Crystal & Symmetry & Method & Result \\
\hline
TiIrZn3 & P21/m & r2SCAN meta-GGA & computed energy gap including spin-orbit interaction 0.00 eV \\
Sc4C2TeSe & P-6m2 & HSE06 hybrid DFT & computed energy gap including spin-orbit interaction 0.00 eV \\
tetragonal Cr$_{4}$Pt$_{15}$Cu & P4/mmm & r2SCAN meta-GGA & computed energy gap including spin-orbit interaction 0.00 eV \\
VMoRhPt & Pmmm & r2SCAN meta-GGA & computed energy gap including spin-orbit interaction 0.00 eV \\
orthorhombic FrPaZrTe$_{5}$ & Pmma & r2SCAN+rVV10 & computed energy gap including spin-orbit interaction 0.00 eV \\
cubic Zn$_{15}$GeSe$_{16}$ & I$\bar{4}$3m & HSE06 hybrid DFT & computed energy gap including spin-orbit interaction 1.48 eV; density ρ 5.08 g/cm^3; energy relative to competing phases 38 meV/atom \\
tetragonal Sr$_{2}$ScZn$_{3}$Sn$_{4}$ & P$\bar{4}$m2 & r2SCAN meta-GGA & computed energy gap including spin-orbit interaction 0.00 eV \\
trigonal Mo$_{3}$Te$_{2}$Se$_{2}$S$_{2}$ & P3m1 & HSE06 hybrid DFT & computed energy gap including spin-orbit interaction 0.00 eV \\